orthorhombic Co2Pt2Cu in Imm2
functional: r2SCAN
remark: another spin order may be lower
magnetic moment: 4.41 μB per formula unit

orthorhombic LiTmSn2 in Cmcm
functional: r2SCAN
remark: 4f moments left out
magnetic moment: 0.00 μB per formula unit

Zr5In3B in P63/mcm
functional: PBEsol
magnetic moment: 0.00 μB/formula unit

hexagonal Rh3AlBi2 in P-62m
functional: r2SCAN
magnetic moment: 0.00 μB/formula unit

monoclinic HfVO4 in P2/c
functional: r2SCAN+U
net moment m per formula unit: 0.00 μ_B

NdCo2As2 in I4/mmm
functional: r2SCAN
magnetic moment per formula unit: 5.03 μB

orthorhombic cesium germanium chloride in Cmc21
functional: r2SCAN+rVV10
total magnetic moment: 0.00 μB/formula unit

monoclinic GaWCl6 in P21/m
functional: r2SCAN+U+rVV10
net moment per formula unit: 0.00 μB